DFT results

RhHf₇Zr₈O₃₂ [P1] | r²SCAN (remark: the magnetic order is undecided) | total magnetic moment 1.00 μB/formula unit
YTa₃O₉ [P2₁/m] | r²SCAN | total magnetic moment per formula unit 0.00 μB
Pt₂RhCu₃ [P4/mmm] | HSE06 (remark: another spin order may be lower) | net moment 1.50 μB/formula unit
SrCrMn2F8 [Cmmm] | LDA (remark: not the ground state) | net magnetic moment 14.00 μB per formula unit
Ni₂MnGeO₆ [R3̄] | r2SCAN+U | magnetic moment 0.00 μB per formula unit
Pd2CoSn [F-43m] | PBEsol+SOC (remark: another spin order may be lower) | net magnetic moment 1.25 μB/formula unit
TaSb₂ [C2/m] | r²SCAN | total spin moment per formula unit 0.00 μB
Hf₂Fe₃Co₃Si₄ [P6/mmm] | r²SCAN | total magnetic moment 4.83 μB per formula unit